Simulation summary

HgIn2Se2 in R-3m by HSE06 => computed smallest direct gap 1.705 eV
ZrEr$_{3}$K$_{3}$S$_{8}$ in R$\bar{3}$m, #166 by r2SCAN+rVV10 (remark: 4f levels left out) => energy above hull 0.0 meV/atom, density 4.13 g/cm³